{"compound": "orthorhombic Ni2GaAs", "space_group": "#59", "method": "GGA-PBEsol", "conventional cell volume (Z = 2) [Å³]": 109.8, "volume per atom [Å³]": 13.73}
{"compound": "Ni3Al4", "space_group": "C2/m", "method": "GGA-PBEsol", "conventional cell volume [Å³]": 196.3, "number of atoms in the cell": 14}
{"compound": "trigonal KVTeO6", "space_group": "#163", "method": "r²SCAN", "conventional cell volume [Å³]": 268.2, "number of atoms in the cell": 18}
{"compound": "D03 Cu3Al", "method": "MACE-MPA-0 (machine-learned potential)", "conventional cell volume (16 atoms) [Å³]": 199.5, "volume per atom [Å³]": 12.47}
{"compound": "triclinic ordered Si0.5Ge0.5", "space_group": "#1", "method": "GGA-PBE", "conventional cell volume (8 atoms) [Å³]": 158.8}
{"compound": "Nb2AlC MAX phase", "method": "r²SCAN", "conventional cell volume (8 atoms) [Å³]": 116.5, "volume per atom [Å³]": 14.56}
{"compound": "monoclinic CuBi", "space_group": "#14", "method": "optB86b-vdW", "conventional cell volume [Å³]": 365.8, "number of formula units Z": 8}
{"compound": "La4Ag3Ga", "space_group": "P4/mmm", "method": "r²SCAN", "conventional cell volume (Z = 1) [Å³]": 220.3, "volume per atom [Å³]": 27.54}
{"compound": "hexagonal GeAs (germanium arsenide)", "space_group": "#194", "method": "r²SCAN+rVV10", "conventional cell volume (Z = 4) [Å³]": 189.4}
{"compound": "rhombohedral Li2Cd2NSb", "space_group": "#160", "method": "GGA-PBEsol", "conventional cell volume (hexagonal axes) [Å³]": 326.6, "number of formula units Z": 3}
{"compound": "rhombohedral CsLiO", "space_group": "#166", "method": "HSE06+D3", "conventional cell volume (hexagonal axes) [Å³]": 325.8, "number of atoms in the cell": 18, "volume per atom [Å³]": 18.10}
{"compound": "orthorhombic Ti2SnO6", "space_group": "#21", "method": "rigid-ion Morse (force field)", "conventional cell volume (18 atoms) [Å³]": 372.7, "volume per atom [Å³]": 20.71}